formula, symmetry, method, result
cubic ZnBa4, "Pm-3m, #221", r²SCAN, plasma frequency 2.24 eV; rms Fermi velocity 3.26 ×10⁵ m/s; resistivity times mean free path 33.4 ×10⁻¹⁶ Ω m²; spin polarisation of current -30 %
orthorhombic Co3Mn2Ta, "Cmmm, #65", r²SCAN, plasma frequency 2.49 eV; rms Fermi velocity 3.06 ×10⁵ m/s; resistivity times mean free path 26.8 ×10⁻¹⁶ Ω m²; lowest plasma frequency 2.40 eV; highest plasma frequency 2.60 eV; resistivity times mean free path along best axis 23.9 ×10⁻¹⁶ Ω m²
tetragonal Ir9Ti2Sc, "P4/mmm, #123", r²SCAN, plasma frequency 5.31 eV; rms Fermi velocity 4.20 ×10⁵ m/s; resistivity times mean free path 8.17 ×10⁻¹⁶ Ω m²; lowest plasma frequency 4.76 eV; highest plasma frequency 5.56 eV; resistivity times mean free path along best axis 7.37 ×10⁻¹⁶ Ω m²
cubic CuIrTiMg, "F-43m, #216", r²SCAN, plasma frequency 4.58 eV; rms Fermi velocity 4.56 ×10⁵ m/s; resistivity times mean free path 10.9 ×10⁻¹⁶ Ω m²
tetragonal Sn4Zn3PtBa2, "P-4m2, #115", r²SCAN, plasma frequency 4.50 eV; rms Fermi velocity 7.36 ×10⁵ m/s; resistivity times mean free path 19.3 ×10⁻¹⁶ Ω m²; lowest plasma frequency 2.70 eV; highest plasma frequency 5.17 eV; resistivity times mean free path along best axis 14.8 ×10⁻¹⁶ Ω m²
cubic Al7Cu16Tm6, "Fm-3m, #225", r²SCAN, plasma frequency 2.38 eV; rms Fermi velocity 2.83 ×10⁵ m/s; resistivity times mean free path 27.3 ×10⁻¹⁶ Ω m²
orthorhombic GaZn2Ag3, "Cmcm, #63", r²SCAN, plasma frequency 6.04 eV; rms Fermi velocity 9.37 ×10⁵ m/s; resistivity times mean free path 13.8 ×10⁻¹⁶ Ω m²; lowest plasma frequency 5.81 eV; highest plasma frequency 6.22 eV; resistivity times mean free path along best axis 12.7 ×10⁻¹⁶ Ω m²
tetragonal AgVTi2, "P4/mmm, #123", r²SCAN, plasma frequency 3.80 eV; rms Fermi velocity 3.60 ×10⁵ m/s; resistivity times mean free path 13.1 ×10⁻¹⁶ Ω m²; lowest plasma frequency 3.70 eV; highest plasma frequency 4.00 eV; resistivity times mean free path along best axis 11.9 ×10⁻¹⁶ Ω m²
monoclinic Zn2PdCa2, "C2/c, #15", r²SCAN, plasma frequency 3.53 eV; rms Fermi velocity 4.63 ×10⁵ m/s; resistivity times mean free path 20.6 ×10⁻¹⁶ Ω m²; lowest plasma frequency 3.18 eV; highest plasma frequency 3.94 eV; resistivity times mean free path along best axis 18.4 ×10⁻¹⁶ Ω m²
tetragonal Au6MgCa, "P4/mmm, #123", r²SCAN, plasma frequency 7.18 eV; rms Fermi velocity 10.5 ×10⁵ m/s; resistivity times mean free path 10.4 ×10⁻¹⁶ Ω m²; lowest plasma frequency 7.12 eV; highest plasma frequency 7.30 eV; resistivity times mean free path along best axis 10.0 ×10⁻¹⁶ Ω m²
hexagonal Fe3Ta5, "P63/mcm, #193", r²SCAN, plasma frequency 2.42 eV; rms Fermi velocity 1.97 ×10⁵ m/s; resistivity times mean free path 17.9 ×10⁻¹⁶ Ω m²; lowest plasma frequency 2.02 eV; highest plasma frequency 3.07 eV; resistivity times mean free path along best axis 12.2 ×10⁻¹⁶ Ω m²
tetragonal CoNb2B2, "P4/mbm, #127", r²SCAN, plasma frequency 3.68 eV; rms Fermi velocity 4.39 ×10⁵ m/s; resistivity times mean free path 17.1 ×10⁻¹⁶ Ω m²; lowest plasma frequency 3.28 eV; highest plasma frequency 4.37 eV; resistivity times mean free path along best axis 12.6 ×10⁻¹⁶ Ω m²
monoclinic Ag9Zr, "C2/m, #12", r²SCAN, plasma frequency 4.19 eV; rms Fermi velocity 5.52 ×10⁵ m/s; resistivity times mean free path 17.1 ×10⁻¹⁶ Ω m²; lowest plasma frequency 3.70 eV; highest plasma frequency 4.42 eV; resistivity times mean free path along best axis 15.0 ×10⁻¹⁶ Ω m²
monoclinic TiMn3Mg2S8, "C2/m, #12", r²SCAN, plasma frequency 1.41 eV; rms Fermi velocity 2.68 ×10⁵ m/s; resistivity times mean free path 69.8 ×10⁻¹⁶ Ω m²; lowest plasma frequency 1.06 eV; highest plasma frequency 1.87 eV; resistivity times mean free path along best axis 43.0 ×10⁻¹⁶ Ω m²
hexagonal InCuSc, "P-6m2, #187", r²SCAN, plasma frequency 4.89 eV; rms Fermi velocity 5.39 ×10⁵ m/s; resistivity times mean free path 11.8 ×10⁻¹⁶ Ω m²; lowest plasma frequency 3.95 eV; highest plasma frequency 6.37 eV; resistivity times mean free path along best axis 7.22 ×10⁻¹⁶ Ω m²
tetragonal Ir4NbY2Si3, "P-4m2, #115", r²SCAN, plasma frequency 2.40 eV; rms Fermi velocity 2.65 ×10⁵ m/s; resistivity times mean free path 25.7 ×10⁻¹⁶ Ω m²; lowest plasma frequency 1.65 eV; highest plasma frequency 2.70 eV; resistivity times mean free path along best axis 20.9 ×10⁻¹⁶ Ω m²